Calculated properties

1. NaHoTi2O6 (Pmn21): DFT (r2SCAN) (remark: 4f moments left out) magnetic moment per formula unit 0.00 μB
2. RuGaF₆ (No. 148): DFT-PBEsol magnetic moment 1.00 μB/formula unit
3. MnAlO₃ (No. 148): hybrid DFT (HSE06) (remark: not the ground state) total spin moment 4.0 μB per formula unit
4. Sr₃TlN (No. 221): DFT (r2SCAN) magnetic moment 0.00 μB/formula unit
5. Li₃Ge₄Cl₁₁ (No. 2): DFT (r2SCAN) net moment per formula unit 0.00 μB
6. Co₂₄Pt₅ (No. 217): DFT (r2SCAN) magnetic moment 46.71 μB per formula unit
7. orthorhombic CuGeO₃: rev-vdW-DF2 total spin moment 0.00 μB/formula unit
8. GdAgGa₂Al (No. 119): PBEsol+U (remark: another spin order may be lower) total spin moment 7.11 μB per formula unit